{"formula": "inverse spinel Fe₂MgO₄", "sg": "Imma, no. 74", "xc": "r²SCAN+U", "effective density of states in the valence band at 300 K [cm^-3]": 2.8e+19, "energy separation to the next valence band of the same spin [eV]": 0.32, "energy separation between the spin-up and spin-down valence-band maxima [eV]": 0.44}